Simulation summary

Crystal	Symmetry	System	Theory	Remark	Result	expt.
3C-silicon carbide	-	uniaxial strain ε = +2% along [110]	PBEsol	-	calculated direct band gap 4.285 eV	unstrained SiC (cubic, F-43m): smallest direct gap = 6.0 eV (300 K)
CuNiAl2	Fm-3m	-	PBEsol	without LO-TO splitting	highest optical phonon frequency at Γ 318 cm⁻¹	-
Hf2TaC2N	P-3m1	-	LDA	-	N(E) within ~0.2 eV of E_F 0.244 states/eV per atom	-
TlPbLaCl6	Imm2	-	r²SCAN+rVV10	-	net magnetization 0.00 μB/atom	-